{"compound": "La12Rh6In", "space_group": "Im-3, cubic", "method": "r²SCAN", "electron occupation of the 5d subshell per lanthanum atom": 2.1, "normalized first moment of the occupied La 5d projected density of states about E_F [eV]": -1.65, "electron occupation of the 4f subshell per lanthanum atom": 0.2, "normalized first moment of the occupied La 4f projected density of states about E_F [eV]": -1.71, "electron occupation of the 4d subshell per rhodium atom": 8.3, "normalized first moment of the occupied Rh 4d projected density of states about E_F [eV]": -2.53}
{"compound": "Ba2Ag3In4Ge", "space_group": "P-4m2", "method": "r²SCAN", "electron occupation of the 5p subshell per barium atom": 6.0, "normalized first moment of the occupied Ba 5p projected density of states about E_F [eV]": -13.81, "electron occupation of the 4d subshell per silver atom": 9.8, "normalized first moment of the occupied Ag 4d projected density of states about E_F [eV]": -4.98, "electron occupation of the 5s subshell per indium atom": 1.4, "normalized first moment of the occupied In 5s projected density of states about E_F [eV]": -5.29}
{"compound": "Y5Sc4Pd4", "space_group": "I4/m", "method": "r²SCAN", "electron occupation of the 4d subshell per yttrium atom": 2.0, "normalized first moment of the occupied Y 4d projected density of states about E_F [eV]": -1.63, "electron occupation of the 3d subshell per scandium atom": 1.8, "normalized first moment of the occupied Sc 3d projected density of states about E_F [eV]": -1.28, "electron occupation of the 4d subshell per palladium atom": 9.3, "normalized first moment of the occupied Pd 4d projected density of states about E_F [eV]": -3.59}
{"compound": "Sr2Pt4AgIn3", "space_group": "P-4m2, tetragonal", "method": "r²SCAN", "electron occupation of the 5d subshell per platinum atom": 9.2, "normalized first moment of the occupied Pt 5d projected density of states about E_F [eV]": -2.97, "electron occupation of the 4d subshell per silver atom": 9.8, "normalized first moment of the occupied Ag 4d projected density of states about E_F [eV]": -4.78, "electron occupation of the 5s subshell per indium atom": 1.4, "normalized first moment of the occupied In 5s projected density of states about E_F [eV]": -5.86}
{"compound": "Cs2IrO2F4", "space_group": "C2/m, monoclinic", "method": "r²SCAN", "electron occupation of the 2p subshell per fluorine atom": 5.6, "occupied F 2p band center relative to the valence band maximum [eV]": -4.60}
{"compound": "Tl3LaO6", "space_group": "P21/m", "method": "r²SCAN", "electron occupation of the 6s subshell per thallium atom": 0.8, "occupied Tl 6s band center relative to the valence band maximum [eV]": -5.13, "electron occupation of the 6p subshell per thallium atom": 0.7, "occupied Tl 6p band center relative to the valence band maximum [eV]": -2.66, "electron occupation of the 5d subshell per lanthanum atom": 1.2, "occupied La 5d band center relative to the valence band maximum [eV]": -2.11}
{"compound": "ZrCo4Ga", "space_group": "F-43m", "method": "r²SCAN", "electron occupation of the 4p subshell per gallium atom": 2.7, "normalized first moment of the occupied Ga 4p projected density of states about E_F [eV]": -3.55}
{"compound": "Cs4Ag6S5", "space_group": "P31m", "method": "r²SCAN+rVV10", "electron occupation of the 5p subshell per cesium atom": 6.0, "occupied Cs 5p band center relative to the valence band maximum [eV]": -8.01, "electron occupation of the 4d subshell per silver atom": 9.8, "occupied Ag 4d band center relative to the valence band maximum [eV]": -3.52, "electron occupation of the 3p subshell per sulfur atom": 5.0, "occupied S 3p band center relative to the valence band maximum [eV]": -1.79}
{"compound": "HfNbCu2Si4", "space_group": "P4mm, tetragonal", "method": "r²SCAN", "electron occupation of the 5d subshell per hafnium atom": 3.5, "normalized first moment of the occupied Hf 5d projected density of states about E_F [eV]": -2.79, "electron occupation of the 4d subshell per niobium atom": 4.6, "normalized first moment of the occupied Nb 4d projected density of states about E_F [eV]": -2.87, "electron occupation of the 3d subshell per copper atom": 9.7, "normalized first moment of the occupied Cu 3d projected density of states about E_F [eV]": -3.89}
{"compound": "Sr3Au3In8", "space_group": "Immm, orthorhombic", "method": "r²SCAN", "electron occupation of the 5d subshell per gold atom": 9.7, "normalized first moment of the occupied Au 5d projected density of states about E_F [eV]": -4.93, "electron occupation of the 5s subshell per indium atom": 1.2, "normalized first moment of the occupied In 5s projected density of states about E_F [eV]": -5.80, "electron occupation of the 5p subshell per indium atom": 2.4, "normalized first moment of the occupied In 5p projected density of states about E_F [eV]": -2.90}
{"compound": "Ba2SrTcO6", "space_group": "P21/c, monoclinic", "method": "r²SCAN", "electron occupation of the 5p subshell per barium atom": 5.9, "normalized first moment of the occupied Ba 5p projected density of states about E_F [eV]": -12.48, "electron occupation of the 4d subshell per technetium atom": 4.3, "normalized first moment of the occupied Tc 4d projected density of states about E_F [eV]": -5.56, "electron occupation of the 2p subshell per oxygen atom": 5.0, "normalized first moment of the occupied O 2p projected density of states about E_F [eV]": -3.38}
{"compound": "LaFeRhP2", "space_group": "I-4m2, tetragonal", "method": "r²SCAN", "electron occupation of the 4d subshell per rhodium atom": 8.3, "normalized first moment of the occupied Rh 4d projected density of states about E_F [eV]": -3.53, "electron occupation of the 3p subshell per phosphorus atom": 3.6, "normalized first moment of the occupied P 3p projected density of states about E_F [eV]": -4.38}